Simulation summary

Compound  Functional  Minimum interfacial distance [Å]  Interface dipole (ID) [eV]
P-31m Ta2N(10-10) on Ibam Ba2ZnBi2(010)  r2SCAN+rVV10  2.76  1.49
P2_12_12_1 silver metagermanate (010) covered by P6_3/mmc ruthenium (0001)  r2SCAN+rVV10  2.05  0.108
Fm-3m Ag(111) on Aea2 Si2CN4(100)  r2SCAN+rVV10  2.30  -0.77
P-3m1 GST (0001) covered by Pnma platinum monogermanide (101)  r2SCAN+rVV10  2.67  0.55